Simulation summary

Compound & Space group & Case & Functional & Lattice thermal conductivity in its best direction at 300 K by the Boltzmann equation in PBEsol [W/(m K)] & Mean lattice thermal conductivity with one isotope of each element at 300 K by the Boltzmann equation in PBEsol [W/(m K)] & Share of the heat-carrying phonons' scattering that is by four-phonon collisions at 300 K by the Boltzmann equation in PBEsol [%] & Free path beyond which half of the heat is carried at 300 K by the Boltzmann equation in PBEsol [nm] & Lattice thermal conductivity along a at 300 K by the Boltzmann equation in PBEsol [W/(m K)] & Lattice thermal conductivity along b at 300 K by the Boltzmann equation in PBEsol [W/(m K)] \\
\hline
AlBeCuO$_3$ & No. 160 & temperature: 300, grain: 20 & GGA-PBEsol & 72.31 & 70.26 & 7.8 & 68.3 & 72.31 & 72.31 \\
chalcopyrite MgSiAs2 & I-42d & temperature: 300 & GGA-PBEsol & 11.78 & 11.60 & 12.6 & 133.5 & 11.78 & 11.78 \\
post-perovskite CaO$_3$Pt & - & temperature: 300 & GGA-PBEsol & 42.32 & 24.74 & 5.3 & 44.5 & 42.32 & 10.83 \\